r2SCAN + spin-orbit coupling gives LaCrGe3 (space group P63/mmc) a μ_orb of La (spins ∥ a) of -0.002 Bohr magnetons.

HSE06 + spin-orbit coupling predicts that holes in the valence band of SrLaCuTe₂S (space group Cmcm) has a Seebeck coefficient at 600 K and a carrier concentration of 1e+18 cm⁻³ of 529 μV/K, a Seebeck coefficient at 600 K and a carrier concentration of 1e+19 cm⁻³ of 335 μV/K, a Seebeck coefficient at 600 K and a carrier concentration of 1e+20 cm⁻³ of 172 μV/K and a Seebeck coefficient at 600 K and a carrier concentration of 1e+21 cm⁻³ of 67 μV/K.

r2SCAN+rVV10 predicts that indium sulfide (In₄S) (space group I4/m) (wavelength: 193, thickness: 10) has a minimum plasma energy over polarizations of 6.13 eV, an Ep,mid/Ep,max of the three principal plasma energies of 0.87, a reflectance at 193 nm of 64 %, a localized surface plasmon resonance quality factor −ε1/ε2 at 193 nm of 1.57, a lightness L* of 86 and a color coordinate a* of -1.

r²SCAN predicts that Cu3Au4Ga2 (space group C2/m) has an imaginary part of the interband dielectric function at 3 eV of 8.8 and an imaginary part of the interband dielectric function at 5 eV of 6.1.